Calculated properties

compound & space group & case & functional & remark & result \\
\hline
C14H13IN2PdS & P-1 & - & r2SCAN+rVV10 & - & energy above hull 250 meV/atom; cohesive energy 4.88 eV/atom; density 2.20 g/cm³; formation energy with spin-orbit coupling 0.022 eV/atom \\
Y6TcI10 & P-1 & - & r2SCAN+rVV10 & - & volume 36.8 Å³/atom \\
Bi2CuTiS5 & Cmc21 & - & r2SCAN+rVV10 & - & volume 20.4 Å³/atom \\
MgPbSSe & R3m & -1.2% uniaxial strain parallel to [0001] & HSE06@PBE & - & calculated band gap 1.27 eV \\
Tb3CuSiSe7 & P63 & - & r2SCAN with HSE06 band edges & - & n type limit below conduction band 0.70 eV \\
amorphous Ta72Zr28 oxide & - & - & r2SCAN+rVV10 & a learned potential made the glass; this method failed its lab check; its conductivities tend to be low & Allen-Feldman thermal conductivity (600 K) 0.891 W/(m K) \\
Ba2CaB6O12 & R-3c & - & r2SCAN & - & electrons per atom (filled shells, Ba 5p) 5.9; band centre from the valence band top (filled shells, Ba 5p) -9.96 eV; electrons per atom (filled shells, B 2p) 1.1; band centre from the valence band top (filled shells, B 2p) -4.71 eV; electrons per atom (filled shells, O 2p) 5.0; band centre from the valence band top (filled shells, O 2p) -2.65 eV \\
Au3Pd2 & Immm & - & r2SCAN & - & lowest optical phonon at the zone centre (negative if imaginary) 59.31 cm⁻¹ \\